DFT results

amorphous Ge22Sb13Se21S44
functional: r²SCAN+rVV10
remark: a learned potential made the glass
density: 3.57 g/cm³

HfZr2InB (space group P4/mmm)
functional: r²SCAN
electrons per atom (filled shells, Hf 5d): 2.9
band centre from the Fermi level (filled shells, Hf 5d): -2.17 eV
electrons per atom (filled shells, Zr 4d): 2.9
band centre from the Fermi level (filled shells, Zr 4d): -2.08 eV
electrons per atom (filled shells, In 5s): 1.1
band centre from the Fermi level (filled shells, In 5s): -6.09 eV

InAlGe2 (space group #123)
functional: r²SCAN-L
calculated band gap: 0.00 eV

YHgPb2 (space group P4/mmm)
functional: r²SCAN
electrons per atom (filled shells, Pb 6p): 2.7
band centre from the Fermi level (filled shells, Pb 6p): -2.68 eV

BaCoRuO5 (space group #2)
functional: r²SCAN+U
elastic constant (C11): 163 GPa
elastic constant (C12): 65.9 GPa
elastic constant (C13): 59.1 GPa
elastic constant (C22): 189 GPa
elastic constant (C23): 64.8 GPa
elastic constant (C33): 184 GPa

monoclinic copper(II) fluoride, at T = 300 K
functional: r²SCAN
median speed (heat carriers along the worst direction): 1.5 km/s
median lifetime (heat carriers along the worst direction): 5.1 ps

Gd2SbI2 (space group #164)
functional: r²SCAN+rVV10
absorption of a small sphere in water (400 to 700 nm): 13 μm²/μm³
absorption of a small sphere in water (700 to 1350 nm): 11 μm²/μm³

C14H11CsO4 (space group C2/c)
functional: r²SCAN+rVV10
electron effective mass: 6.20 electron masses